Computed values

compound  space group  case  theory  remark  result
In2Al2Mo2Sc  Imm2  -  r2SCAN meta-GGA  -  ΔE_f -0.16 eV per atom
Zr2ON2  P1  V_Zr, Wyckoff position 1a (0.79, 0.32, 0.04)  HSE06 hybrid DFT  further charges may be stable  E(2+/4+) - E_VBM 1.02 eV; E_CBM - E(2+/4+) 1.63 eV; E(4-/2+) - E_VBM 1.33 eV; E_CBM - E(4-/2+) 1.32 eV
C10H18I2O4Sn  C2/c  -  r2SCAN+rVV10  -  d_NN(H–C) 1.09 Å; d_NN(C–O) 1.23 Å; d_NN(Sn–C) 2.15 Å; d_NN(Sn–I) 2.84 Å
KCdZn2B2O6F  P-31c  for T = 300 K  r2SCAN meta-GGA  -  cubic anharmonic force as a percentage of the harmonic force at classical thermal displacements 16; percentage contribution of four-phonon processes to the scattering of heat-carrying phonons 26
C14H28CdN2O12S2  P-1  -  HSE06 hybrid DFT  -  calculated band gap 5.19 eV
Pt7Fe3  C2/m  -  r2SCAN meta-GGA  -  mass density 17.46 g cm⁻³; energy relative to competing phases 40 meV per atom; cohesive energy 5.64 eV per atom; electronic DOS g(E_F) 0.54 per eV per atom
Cd3O2F2  P21/c  -  r2SCAN meta-GGA  -  principal EFG component V_zz at the O site -2.71 ×10²¹ V/m²; asymmetry parameter η of the O EFG tensor 0.42; O quadrupolar coupling constant C_Q (absolute value) 1.68 MHz; frequency of the uppermost O NQR line 0.487 MHz; principal EFG component V_zz at the F site -2.93 ×10²¹ V/m²; asymmetry parameter η of the F EFG tensor 0.90
EuCsTe2  P63/mmc  +1.2% [0001] uniaxial strain  r2SCAN meta-GGA  -  V/N 42.8 A^3/atom